{"compound": "Sc₅Co₄Ga", "space_group": "P4/mmm, tetragonal", "method": "DFT-r2SCAN", "unit-cell volume (Z = 1) [Å³]": 162.2}
{"compound": "Li₂FeSnO₄", "space_group": "I4̄m2, tetragonal", "method": "r2SCAN+U", "unit cell volume (16 atoms) [Å³]": 160.2}
{"compound": "MgCdO₂", "space_group": "I4̄2d, tetragonal", "method": "DFT-PBEsol", "unit cell volume [Å³]": 222.0, "number of formula units Z": 4}
{"compound": "In₄Ga₂N₃As₃", "space_group": "P3m1, trigonal", "method": "DFT (LDA)", "cell volume [Å³]": 231.2, "number of formula units Z": 1, "volume per atom [Å³]": 19.27}
{"compound": "NiRhAl₂", "space_group": "Fm3̄m, cubic", "method": "DFT-HSE06", "cell volume (16 atoms) [Å³]": 201.0}
{"compound": "titanium diphosphide", "space_group": "Pnma, orthorhombic", "method": "DFT-r2SCAN", "cell volume (12 atoms) [Å³]": 170.5, "volume per atom [Å³]": 14.21}
{"compound": "Sc₂Mn₂FeCo₃C₂", "space_group": "Fmmm, orthorhombic", "method": "DFT-r2SCAN", "remark": "doubtful", "cell volume [Å³]": 460.8, "number of atoms in the cell": 40}
{"compound": "SnZn₂PAs", "space_group": "P4mm, tetragonal", "method": "PET-OMat-S (machine-learned potential)", "cell volume (5 atoms) [Å³]": 116.1}
{"compound": "Hf₂Nb₂O₉", "space_group": "R3̄m, rhombohedral", "method": "DFT-PBE", "volume of the unit cell (hexagonal axes) [Å³]": 961.0, "number of atoms in the cell": 39}
{"compound": "Ta₂W₃Si₁₀", "space_group": "I4/mmm, tetragonal", "method": "r2SCAN+rVV10", "volume of the unit cell (Z = 2) [Å³]": 412.5, "volume per atom [Å³]": 13.75}
{"compound": "RbCuF6", "space_group": "R-3m", "method": "DFT-PBEsol", "unit cell volume (hexagonal axes, Z = 3) [Å³]": 364.3}
{"compound": "matlockite-type barium hydride chloride", "method": "DFT-HSE06", "unit cell volume (Z = 2) [Å³]": 140.4}
{"compound": "rock-salt lithium bromide", "space_group": "Fm3̄m, cubic", "method": "PET-OMAD-S (machine-learned potential)", "cell volume (Z = 4) [Å³]": 158.4, "volume per atom [Å³]": 19.80}
{"compound": "LaCrF6", "space_group": "Fm-3m", "method": "DFT-PBEsol", "cell volume V (32 atoms) [Å³]": 597.3}
{"compound": "wolframite-type magnesium molybdate", "method": "DFT-r2SCAN", "unit cell volume (12 atoms) [Å³]": 130.3}
{"compound": "MnSn(PO₄)₂", "space_group": "P2₁/m, monoclinic", "method": "r2SCAN+U", "cell volume [Å³]": 296.6, "number of formula units Z": 2, "volume per atom [Å³]": 12.36}
{"compound": "Ca₂ZrSnO₆", "space_group": "Fm3̄m, cubic", "method": "DFT-PBE", "volume of the unit cell (40 atoms) [Å³]": 557.1}
{"compound": "NaLaHf₂O₆", "space_group": "Amm2, orthorhombic", "method": "MACE-MPA-0 (machine-learned potential)", "unit cell volume [Å³]": 278.9, "number of formula units Z": 2}
{"compound": "NaLiHf₂Ge₂", "space_group": "P4̄m2, tetragonal", "method": "DFT-PBE", "volume of the unit cell (6 atoms) [Å³]": 114.1}
{"compound": "CaHg₂As₂", "space_group": "P3̄m1, trigonal", "method": "r2SCAN+rVV10", "volume of the conventional unit cell [Å³]": 120.9, "number of atoms in the cell": 5}
{"compound": "NbMoS3Se", "space_group": "P3m1", "method": "SCAN+rVV10", "unit cell volume (Z = 1) [Å³]": 115.8}
{"compound": "GeSiCSn", "space_group": "R3m, rhombohedral", "method": "DFT-PBEsol", "cell volume (hexagonal axes) [Å³]": 220.6, "number of formula units Z": 3, "volume per atom [Å³]": 18.38}
{"compound": "SrLaVTcO₆", "space_group": "Pc, monoclinic", "method": "r2SCAN+U", "volume of the conventional unit cell [Å³]": 244.8, "number of atoms in the cell": 20}
{"compound": "Mg3Al", "space_group": "P63/mmc", "method": "DFT-r2SCAN", "unit cell volume [Å³]": 164.8, "number of atoms in the cell": 8, "volume per atom [Å³]": 20.60}